First-principles data

Fe2Ge4Zr3 (C2/m, no. 12) | HSE06 hybrid DFT | computed E_g: 0.00 eV
ordered Zn2Sn0.5Si0.5O4 (I-4, no. 82) | HSE06 hybrid DFT | computed E_g: 3.63 eV
ordered Ge0.25Si0.75 (P-6m2, no. 187), -1% biaxial strain in the (0001) plane | SOGGA11-X | computed E_g: 2.64 eV
Mo2SSe3 (C2/m), on the lattice of Zr2SSe3 | rVV10 | computed E_g: 0.00 eV
AgO6OsSr2 (P-1, no. 2) | HSE06 hybrid DFT | computed E_g: 0.16 eV
ordered Rb0.5K0.5RhO2 (P-6m2, no. 187) | HSE06 hybrid DFT | computed E_g: 3.19 eV
Ge5Ni2Pt3Ti5 (C2, no. 5), at 15 GPa | GW (G0W0 from r²SCAN) | computed E_g: 1.10 eV
ordered LaCuZn2Si0.5Ge0.5 (Pmm2, no. 25), 1 + 1 superlattice | AM05 | computed E_g: 0.00 eV
barium hexaboride (Pm-3m, no. 221), on the r2SCAN structure | HISS | computed E_g: 0.55 eV
CuHf8Pd3 (P4/mmm, no. 123) | r2SCAN meta-GGA | computed E_g: 0.00 eV
LiPo2Y (R-3m, no. 166) | HSE12 | computed E_g: 1.56 eV
In5N4P(11-20) surface (R3m, no. 160), 5.4 Å film | HSE12 | computed E_g: 1.28 eV
AlH5C6OCl2 (P-1, no. 2) | HSE06 hybrid DFT | computed E_g: 4.71 eV
NASICON-type MnO24P6Ti4 | HSE06 hybrid DFT | computed E_g: 4.11 eV
F6MnRh (R-3, no. 148), on the lattice of CoRhF6 | BLYP | computed E_g: 0.00 eV
O6SeSnZn (P312, no. 149) | HSE06 hybrid DFT | computed E_g: 2.87 eV
Ba2MnO2SSeZn (P3m1, no. 156), spins alternating (0001) planes | evGW0@r²SCAN | computed E_g: 2.10 eV
NiRuSc2 (Fm-3m, no. 225) | HISS | computed E_g: 0.00 eV
Cs2I6V (R-3m, no. 166) | HSE06 hybrid DFT | computed E_g: 0.00 eV
silicon carbide (P-3m1, no. 164) | HSE06 hybrid DFT | computed E_g: 1.25 eV [experimental value: SiC (2H, P63mc): band gap = 3.33 eV (indirect)]
Zr2SOH2Br2 (Pm) | DFT-LDA | computed E_g: 2.18 eV
In4S7Sr (Pmmn, no. 59) | r²SCAN+rVV10 | computed E_g: 1.96 eV
La3Au3Al4Ga2 (Cm) | r2SCAN meta-GGA | computed E_g: 0.00 eV
indium monosulfide (Pnnm, no. 58) | DD-r²SCANH with spin-orbit coupling | computed E_g: 2.49 eV [experimental value: band gap = 2.07 eV (β, orthorhombic, indirect)]